CsCl-type CuPd, (111)-oriented surface, terminated by Cu over Pd by r2SCAN -> work function 4.60 eV
Ti9O2N4 (P-3c1), (10-10) surface, ending in Ti3O2 over Ti3N2 by r2SCAN -> work function 3.40 eV
NH4Fe(SO4)2·2H2O (P1, triclinic) by r2SCAN+U+rVV10 shifted to the HSE06 gap -> onset of direct absorption at 1 per μm 3.64 eV, calculated onset above band gap 0.25 eV, onset of direct absorption at 10 per μm 3.87 eV, direct absorption at 589 nm 0.00 per μm, efficiency of an ideal solar cell 0.5 μm thick by direct absorption 0.8 %
γ-Ag2O4W by r2SCAN+D4 -> energy of formation -1.41 eV/atom; vs measured: Ag2O4W (phase not stated): formation enthalpy = -221.2 kcal/mol (298 K)
AgBiP2S6 (P-1, triclinic), Br_{S}, Wyckoff position 2i (0.18, 0.82, 0.08), at the chemical potential limit that most favours the defect by r2SCAN+rVV10 with HSE06 band edges -> formation energy with Fermi level in mid gap 0.79 eV
Y4As3Se (Pm-3m) by r2SCAN -> density 5.60 g/cm³, energy above competing phases 7 meV/atom, cohesive energy 5.38 eV/atom, states at Fermi level 0.21 per eV per atom
Cu3Ga3Mg (R-3, rhombohedral) by r2SCAN -> colour CIELAB (L*) 77, colour CIELAB (a*) -1, colour CIELAB (b*) -8, colour CIELAB (C*) 8
Au2Pd3Sn2 (C2/m, monoclinic) by r2SCAN -> elastic constant (C46) 7.5 GPa
Ba4ErO12Ru3 (Cm, monoclinic) by r2SCAN -> electrons per atom (filled shells, Ba 5p) 5.9, band centre from the valence band top (filled shells, Ba 5p) -12.30 eV, electrons per atom (filled shells, Er 5d) 1.3, band centre from the valence band top (filled shells, Er 5d) -4.01 eV, electrons per atom (filled shells, Ru 4d) 5.8, band centre from the valence band top (filled shells, Ru 4d) -4.33 eV
Sc2V2O7 (P-1) by r2SCAN+U -> net moment 0.18 μB/atom
C18H14BrNO2 (P-1, triclinic) by r2SCAN+rVV10 -> mean Bader basin volume (C) 10.2 Å³, mean Bader basin volume (H) 6.6 Å³, mean Bader basin volume (O) 13.9 Å³, mean Bader basin volume (N) 16.4 Å³, mean Bader basin volume (Br) 36.4 Å³
Cd2HgTe3 (Cc, monoclinic), free holes by r2SCAN with spin–orbit coupling (remark: The undoped crystal's own electrons and holes change the coefficient by 10 μV/K or more up to 10¹⁸ per cm³ at 600 K and up to 10¹⁹ at 900 K, and the second set's often at heavier doping and lower temperature too. Those values, of which some even have their sign reversed, hang on the gap, and on giving electrons and holes the same relaxation time. r2SCAN usually makes a gap too narrow. HSE06 gives these bands a gap of 0.72 eV) -> highest power factor over relaxation time (300 K) 5.2 ×10¹⁰ W/(m K² s), highest power factor over relaxation time (600 K) 15 ×10¹⁰ W/(m K² s), highest power factor over relaxation time (900 K) 27 ×10¹⁰ W/(m K² s)
cubic CeO2, V_{O}, defect formation energy minimized over growth conditions by r2SCAN with HSE06 band edges (remark: further charges may be stable) -> formation energy with Fermi level at valence band top (charge +2) -5.24 eV, formation energy with Fermi level at valence band top (charge +1) -2.26 eV
AgSiTeO6 (C2/c), (110) surface, ending in Si over 2 O (out of TeO2), O, O, Te (out of TeO2) and Ag2O4 by r2SCAN -> calculated gap at face 0.32 eV
CaC (P4/mmm) by HSE06 -> calculated band gap 0.00 eV
AuCs2H2 (I4/mmm, tetragonal), (112)-oriented surface by r2SCAN+rVV10 -> surface energy 0.21 J/m2
tetragonal Ba2HfS4 (110)/pyrochlore La2Zr2O7 (110) interface by r2SCAN+rVV10 with HSE06 band edges -> valence offset (film less substrate) 1.50 eV, conduction offset (film less substrate) -2.43 eV
C6H4ClN3O5 (P21/c, monoclinic) by r2SCAN+rVV10 -> mean Bader charge (C) 0.53 e, mean Bader charge (H) 0.10 e, mean Bader charge (O) -0.60 e, mean Bader charge (N) -0.15 e, mean Bader charge (Cl) -0.17 e
monolayer GaS on VS2 by r2SCAN+rVV10 -> unrelaxed work of separation 0.253 J/m², spacing 3.36 Å, work function of the contact 5.68 eV, change of vacuum level on adding the sheet -0.221 eV
Br5Nb (P-1, triclinic) by r2SCAN+rVV10 -> mean on site force constant (Nb) 247 N/m, mean on site force constant (Br) 85 N/m
HoO12P4Rb (P21/c, monoclinic) by r2SCAN -> hole mass (at 5° from a) 21 m_e, hole mass (along b) 34 m_e
FeNi (C2/m, monoclinic) by r2SCAN -> mean Bader charge (Fe) 0.13 e, mean Bader charge (Ni) -0.13 e
S5SnTb2 (Pbam, orthorhombic) by r2SCAN (remark: without LO-TO splitting) -> top optical phonon 347 cm-1
AsMg2P3Si2 (C2, monoclinic), 600 K by r2SCAN -> median free path (heat carriers) 79 nm, median speed (heat carriers) 3.6 km/s, median lifetime (heat carriers) 20 ps